Simulation summary

r2SCAN+U run on ferric titanate (Fe2TiO5) (C2/c), Fe and Ti on each other's sites, charge: 0 finished: energy required to interchange two atoms on nearby lattice sites = 0.13 eV
r2SCAN meta-GGA run on Ge2ON2 (Cmc21), N and O on each other's sites, charge: 0 finished: energy required to interchange two atoms on nearby lattice sites = 1.79 eV
r2SCAN meta-GGA run on LaCr2Al20 (Fd-3m), Al and Cr on each other's sites, charge: 0 finished: energy required to interchange two atoms on nearby lattice sites = 1.59 eV
r2SCAN meta-GGA run on Zr4Al3 (P6/mmm), Al and Zr on each other's sites, charge: 0 finished: energy required to interchange two atoms on nearby lattice sites = 2.58 eV
r2SCAN meta-GGA run on ZrNb3O6 (R-3), Nb and Zr on each other's sites, charge: 0 finished: energy required to interchange two atoms on nearby lattice sites = 1.96 eV
r2SCAN meta-GGA run on LuAG (lutetium aluminum garnet), Al and Lu on each other's sites, charge: 0 finished: energy required to interchange two atoms on nearby lattice sites = 3.41 eV
r2SCAN meta-GGA run on ZnGa2O4 (Imma), Ga and Zn on each other's sites, charge: 0 finished: energy required to interchange two atoms on nearby lattice sites = -0.19 eV
r2SCAN+rVV10 run on ordered Sn0.75Ge0.25Te (R3m), Ge and Sn on each other's sites, charge: 0 finished: energy required to interchange two atoms on nearby lattice sites = -0.04 eV